hybrid DFT (HSE06) gives SnZn2S4 (I-42m) a net magnetic moment of 0.00 μB/formula unit. DFT (PBE) gives GaAu2Mg (Fm-3m) a total spin moment of 0.00 μB/formula unit. r2SCAN+rVV10 predicts that Y3GeTaCl5 (Pm) (remark: the magnetic order is undecided) has a net magnetic moment of 0.00 μB/formula unit. r2SCAN+rVV10 predicts that Sn4YCsS10 (Cm) has a M_tot per f.u. of 0.00 μB. r2SCAN+rVV10 gives TiLi2N2 (I-42d) a magnetic moment of 0.00 μB per formula unit. r2SCAN+rVV10 predicts that AuCs3I2 (Amm2) has a net magnetic moment of 0.00 μB/formula unit. r2SCAN+U gives hexagonal LiIO3 a total magnetic moment per formula unit of 0.00 μB. DFT (PBEsol) gives FeMnAs (F-43m) a M_tot per f.u. of 2.00 μB. DFT (r2SCAN) predicts that AlCu (R3) has a net magnetic moment of 0.00 μB/formula unit. LDA (VWN) predicts that antiperovskite MgCo3C (Pm-3m) (remark: other calculations of this phase find no net moment) has a net moment per formula unit of 0.91 μB. DFT (r2SCAN) gives RbPaO3 (Pm-3m) a total spin moment of 0.00 μB per formula unit. r2SCAN+rVV10 predicts that SnVO4 (Cmmm) has a net magnetic moment of 1.00 μB/formula unit.